Calculated properties

Formula	Symmetry	Functional	c<sub>V</sub>(298 K) [kJ/(kg K)]
SrZrSi<sub>3</sub>O<sub>9</sub>	P-6c2	r²SCAN	0.565
Ag2ZnSnTe4	I-4	r2SCAN+rVV10	0.213
KAsO<sub>3</sub>	P2<sub>1</sub>2<sub>1</sub>2<sub>1</sub>	r²SCAN	0.591
wurtzite InP	-	r2SCAN+rVV10	0.309
CuMg<sub>30</sub>AlO<sub>32</sub>	P4/mmm	r²SCAN	0.883
La<sub>2</sub>(CN<sub>2</sub>)<sub>3</sub>	C2/m	r²SCAN	0.463
LaZnAsSe	R-3m	r2SCAN+rVV10	0.269
Na<sub>3</sub>Rh(NO<sub>2</sub>)<sub>6</sub>	R-3m	r²SCAN	0.820
LaYS<sub>3</sub>	Pnma	r2SCAN+rVV10	0.357
NiIn2SnO6	R3	r2SCAN+U	0.387
Rb<sub>2</sub>NaP	P6<sub>3</sub>/mmc	r2SCAN+rVV10	0.432
In<sub>3</sub>PO<sub>4</sub>	P6<sub>3</sub>	r²SCAN	0.353
ZnRhF6	R-3	r²SCAN	0.590
durangite (NaAl(AsO<sub>4</sub>)F)	-	r²SCAN	0.688
BiMgO<sub>2</sub>F	P4mm	r2SCAN+rVV10	0.352
Ba<sub>2</sub>La<sub>2</sub>CoTe<sub>2</sub>O<sub>12</sub>	R-3	r2SCAN+U	0.356
Ba<sub>2</sub>Y<sub>3</sub>Si<sub>2</sub>O<sub>8</sub>F<sub>5</sub>	Pba2	r²SCAN	0.470
SrCaSeS	R3m	r2SCAN+rVV10	0.396
Li<sub>4</sub>Y<sub>3</sub>BiSe<sub>8</sub>	R-3m	r²SCAN	0.337
Cu<sub>3</sub>TaTeSe<sub>2</sub>S	Cm	r²SCAN	0.273
InF2	C2/m	r²SCAN	0.435
AuInSnSe<sub>3</sub>	Cmcm	r2SCAN+rVV10	0.217
ZnAlON	Pca2<sub>1</sub>	r²SCAN	0.567
BeP<sub>2</sub>N<sub>4</sub>	R-3	r²SCAN	0.679
C8H16Ba2O14	P-1	r2SCAN+rVV10	0.774
RbNbO(AsO<sub>4</sub>)Cl	P4/nmm	r²SCAN	0.472
La<sub>3</sub>BiS<sub>6</sub>	R-3	r2SCAN+rVV10	0.287
CdZnSe2	P-4m2	r2SCAN+rVV10	0.284
magnesite (MgCO<sub>3</sub>)	-	r²SCAN	0.878
KMgSb	P4/nmm	r2SCAN+rVV10	0.387
BaEr<sub>2</sub>Se<sub>4</sub>	Pnma	r2SCAN+rVV10	0.215
NaSn<sub>2</sub>Cl<sub>5</sub>	Pnnm	r2SCAN+rVV10	0.438